| Crystal | Space group | System | Functional | Remark | Result |
|---|---|---|---|---|---|
| Tl2GaF5 (thallium gallium fluoride) | Cmcm | - | r2SCAN meta-GGA | - | m*h,∥c 0.88 m₀; effective mass of holes in the b direction 2.0 m₀; effective hole mass parallel to a 2.7 m₀ |
| BaAl2Se4 | Cccm | at 600 K | r²SCAN+rVV10 | - | median vg (heat carriers, lowest-κ direction) 1.4 km/s; median phonon lifetime (heat-carrying modes, minimum-κ direction) 8.3 ps |
| Bi2MgO4 | P42/mbc | - | r2SCAN meta-GGA | - | frequency of the strongest IR mode 484 cm⁻¹; IR intensity of the most intense mode 1491 km/mol; total IR intensity 5090 km/mol; highest LO frequency of the IR-active modes 686 cm⁻¹ |
| HfVO4 (hafnium vanadium oxide) | P2/c | temperature: 300 | Boltzmann equation in r²SCAN+U | - | r2SCAN+U average phonon linewidth-to-frequency ratio at room temperature 1.9 %; relative contribution of phonon coherences to the lattice thermal conductivity at room temperature (BTE, r2SCAN+U) 5.23 % |
| TlCuPO4 | C2/c | - | r²SCAN+U | - | Vzz(P) -3.12 ×10²¹ V/m²; electric field gradient asymmetry η at the phosphorus nucleus 0.92 |
| NbPdGeSi | Pmn21 | - | optB86b-vdW | - | DOS within ~0.2 eV of EF 0.809 states/eV per atom |
| intermetallic Sr6Zn5Al | Cmmm | - | r2SCAN meta-GGA | - | resistivity–mean free path product along the worst axis 20.9 ×10⁻¹⁶ Ω m² |
| K2SrV4O12 | P4/nbm | - | r2SCAN meta-GGA | - | formation energy from the elements -2.7 eV per atom |
| intermetallic Ta2TiNb12 | I4/m | ε = -2.25% along [001], all other strain components zero | r2SCAN meta-GGA | - | average nearest-neighbor distance 2.806 Å; shortest center-to-vertex distance in the Ta coordination polyhedron 2.845 Å; d_max from Ta to its first coordination shell 2.866 Å |
| F-43m AlSb (110)/I41/amd HfSiO4 (100) stack | - | - | r²SCAN+rVV10 with HSE06 band edges | - | valence band lineup (film measured from the substrate) 4.76 eV; conduction band lineup (film measured from the substrate) -0.979 eV |
| ordered Hf1.5Zr2.5Zn | Amm2 | - | DFT (PBEsol) | doubtful | c 20.29 Å |
| Mg2AlO2(BO3) | Pbam | temperature: 300 | r2SCAN meta-GGA | - | phonon thermal conductivity along the c axis at room temperature from r2SCAN Boltzmann transport calculations 29.05 W/m-K |
| ordered Hf0.5Zr0.5O2 | Pc | Si_Hf–Sr_Hf center, ordered mixed crystal | HSE06 hybrid DFT | the host may rearrange around Si_Hf–Sr_Hf(0) | (0/2-) defect level above the top of the valence band 1.64 eV; (0/2-) defect level below the bottom of the conduction band 3.95 eV |
| KNa2PO3S | Cm | - | DFT-LDA | doubtful | hole effective mass (harmonic mean over directions) 3.501 m₀ |
| SrCaAuAs | F-43m | - | HSE06 hybrid DFT | - | electron effective mass 0.15 m₀ |
| CsRbRuO4 (cesium rubidium ruthenium oxide) | P21/m | - | HSE06 hybrid DFT | - | computed energy band gap 2.7 eV |
| Mo2AuN | P-3m1 | - | r2SCAN meta-GGA | - | magnetization M 0.0 Bohr magnetons per atom |
| ScIn(BO3)2 | R-3 | N on O's site, in the growth that favours it most | r²SCAN with HSE06 band edges | further charges may be stable | energy of formation for net charge 0 with the electron chemical potential at the VBM 2.60 eV; energy of formation for net charge -1 with the electron chemical potential at the VBM 5.40 eV |
| intermetallic LaGa2Al6 | P4/mmm | - | r2SCAN meta-GGA | - | interband contribution to ε2 at 3 eV 16; interband contribution to ε2 at 5 eV 3.7 |
| Cs3Tl3CrBr8 (cesium thallium chromium bromide) | C2/m | - | r²SCAN+U+rVV10 shifted to the HSE06 gap | - | long-wavelength refractive index 1.76; optical dielectric constant 3.10; refractive index n (λ = 589 nm) 1.80; birefringence in the long-wavelength limit 0.029; birefringence Δn at 589 nm 0.031; V-number 28 |
| alpha-MnSO4 | - | temp. 600 K | r²SCAN+U | - | 50% thermal conductivity accumulation frequency 77 cm⁻¹; 90% thermal conductivity accumulation frequency 222 cm⁻¹ |
| Mn8PoO16 | P-1 | - | r²SCAN+U | - | formation energy from the elements -1.8 eV per atom |
| CrHfSnO6 (chromium hafnium tin oxide) | P-31c | - | r²SCAN+U | - | convex hull distance ΔE_hull 147 meV per atom; mass density 7.37 g cm⁻³; formation energy with SOC -2.498 eV per atom |
| Ag2MgGeTe4 | I-4 | temperature: 300 | Boltzmann equation in r²SCAN+rVV10 | - | BTE-calculated mean phonon thermal conductivity κph at room temperature using the r²SCAN functional 0.89 W/m-K; minimum over directions of the lattice thermal conductivity κl at room temperature from r2SCAN Boltzmann transport 0.81 W/m-K; lattice thermal conductivity anisotropy ratio κ_max/κ_min at room temperature (BTE, r2SCAN) 1.13; mean ratio of phonon line width to phonon frequency at room temperature (DFT-BTE, r2SCAN) 4.27 %; Wigner coherence term as a fraction of the total lattice thermal conductivity at room temperature (r2SCAN, Boltzmann transport) 9.61 % |